Computed values

When orthorhombic BaAgAuSe2 (Cmme) is calculated with r2SCAN+rVV10, the shear modulus G is 17.1 GPa, the Young's modulus is 46.4 GPa, the transverse contraction ratio is 0.36, the calculated density is 7.93 g/cc, the bulk modulus B is 53.1 GPa and the universal anisotropy index A^U is 1.8.